DFT-r2SCAN gives TaMo2Be2 (P4/mbm) a density of 10.07 g/cm³, an energy above competing phases of 6 meV/atom, a cohesive energy of 5.64 eV/atom and a states at Fermi level of 0.32 per eV per atom.
DFT-PBEsol gives Ni8RhFe3 (C2/m) a density of 9.355 g/cm³, a mean distance to the nearest neighbour of 2.465 Å, a lattice constant a of 8.661 Å, a lattice constant b of 4.974 Å, a lattice constant c of 6.098 Å and a β of the conventional cell of 90.43 °.
r2SCAN+rVV10 predicts that GaBP2 (Aem2) has a density of 3.001 g/cm³, a mean distance to the nearest neighbour of 1.954 Å, a lattice constant a of 7.148 Å, a lattice constant b of 7.297 Å, a lattice constant c of 6.047 Å and a mean distance from the P site to its first shell of neighbours of 1.869 Å.
r2SCAN+rVV10 predicts that amorphous Zr59Hf23La12Ti6 oxide (remark: a learned potential made the glass) has a density of 6.564 g/cm³, a Young's modulus of 136.421 GPa, a mean coordination of the cations of 6.734, a mean bond length of 2.178 Å and a formation energy of -3.687 eV/atom.